formula  space group  functional  result
trimanganese tellurate (Mn3TeO6)  R3, No. 146  PBEsol  volume of the unit cell (hexagonal axes) 340.8 Å³; number of formula units Z 3
InGa7Se7S  P3m1  PET-OMAD-S+D3(BJ) (machine-learned potential)  volume of the unit cell 369.6 Å³; number of formula units Z 1
LuNi  I41/amd, No. 141  r2SCAN  volume of the unit cell (16 atoms) 296.0 Å³; volume per atom 18.50 Å³
Co2Al2S5  Pmc21, No. 26  r2SCAN+rVV10  volume of the unit cell (36 atoms) 680.4 Å³; volume per atom 18.90 Å³
ordered W0.5Mo0.5S2  P-3m1, No. 164  rev-vdW-DF2  volume of the unit cell 216.1 Å³; number of atoms in the cell 12; volume per atom 18.01 Å³
BaCuZnIn  R3m  PET-OMAD-S (machine-learned potential)  volume of the unit cell (hexagonal axes) 305.8 Å³; number of formula units Z 3
elemental phosphorus (P)  Cmce, No. 64  PBE+D3(BJ)  volume of the unit cell (8 atoms) 141.1 Å³
Ti4GaN2  Cmcm, No. 63  r2SCAN  volume of the unit cell (28 atoms) 345.8 Å³